When P6<sub>3</sub>/m Si<sub>3</sub>N<sub>4</sub>(10-10) covered by Fd-3m TiW(111) [bcc (111)], fit 2 is calculated with r2SCAN+rVV10, the smallest cross-interface atomic separation is 2.13 Å and the interface dipole is -1.25 eV.
We ran r2SCAN+rVV10 on 4H SiC(11-20) covered by Pnma NiSi(001) and found that its smallest cross-interface atomic separation is 1.82 Å and its interface dipole is -0.42 eV.
We ran r2SCAN+rVV10 on Fd-3m Y<sub>2</sub>Ti<sub>2</sub>O<sub>7</sub>(100) covered by P4<sub>2</sub>/mnm MoO<sub>2</sub>(001) and found that its smallest cross-interface atomic separation is 2.01 Å and its interface dipole is -0.302 eV.
When Fm-3m PbSe(110) covered by Pnma Co<sub>2</sub>Si(001), fit 2 is calculated with r2SCAN+rVV10, the smallest cross-interface atomic separation is 2.23 Å and the interface dipole is 0.587 eV.
When Fm-3m KF(100) on Fd-3m Si(100) is calculated with r2SCAN+rVV10, the smallest cross-interface atomic separation is 2.11 Å and the interface dipole is -4.28 eV.
We ran r2SCAN+rVV10 on F-43m TiCoSb(100) covered by I4<sub>1</sub>/amd Mo<sub>2</sub>N(001) and found that its smallest cross-interface atomic separation is 2.61 Å and its interface dipole is 0.02 eV.
When P6<sub>3</sub>mc CdS(11-20) covered by Imm2 Cu<sub>2</sub>GeTe<sub>3</sub>(010) is calculated with r2SCAN+rVV10, the smallest cross-interface atomic separation is 2.26 Å and the interface dipole is -0.39 eV.
When P42/mnm IrO2(100) on P-6m2 ZrTe(10-11) is calculated with r2SCAN+rVV10, the smallest cross-interface atomic separation is 1.96 Å.
We ran r2SCAN+rVV10 on Fm-3m Au(111) on R-3 ZnGeO3(0001) and found that its smallest cross-interface atomic separation is 2.76 Å and its interface dipole is 0.151 eV.
When P4/mmm TiAl(110) on P41212 TeO2(100) is calculated with r2SCAN+rVV10, the smallest cross-interface atomic separation is 1.77 Å and the interface dipole is 0.136 eV.
We ran r2SCAN+rVV10 on R-3m GeSb<sub>2</sub>Te<sub>4</sub>(0001) covered by P-3m1 Co<sub>2</sub>AlSi<sub>2</sub>(01-11) and found that its smallest cross-interface atomic separation is 2.51 Å and its interface dipole is 0.21 eV.
When P4<sub>2</sub>/mnm ZnSb<sub>2</sub>O<sub>6</sub>(100) covered by Fddd TiSi<sub>2</sub>(111) is calculated with r2SCAN+rVV10, the smallest cross-interface atomic separation is 1.62 Å and the interface dipole is -1.51 eV.
We ran r2SCAN+rVV10 on C2/c Nb<sub>2</sub>O<sub>5</sub>(100) covered by Cmc2<sub>1</sub> Si<sub>2</sub>N<sub>2</sub>O(100) and found that its smallest cross-interface atomic separation is 1.63 Å.
When P6<sub>3</sub>/mmc WSe<sub>2</sub>(0001) covered by P6<sub>3</sub>/mcm Y<sub>5</sub>Ge<sub>3</sub>(0001) is calculated with r2SCAN+rVV10, the smallest cross-interface atomic separation is 2.91 Å and the interface dipole is -1.73 eV.
We ran r2SCAN+rVV10 on I4/mmm Ba<sub>2</sub>ZrS<sub>4</sub>(001) covered by P6<sub>3</sub>/mmc AlTi<sub>4</sub>N<sub>3</sub>(0001) and found that its smallest cross-interface atomic separation is 2.39 Å and its interface dipole is 2.69 eV.
We ran r2SCAN+rVV10 on P-3m1 ZrS<sub>2</sub>(0001) covered by R-3c Al<sub>6</sub>Ge<sub>5</sub>(10-11) and found that its smallest cross-interface atomic separation is 2.32 Å.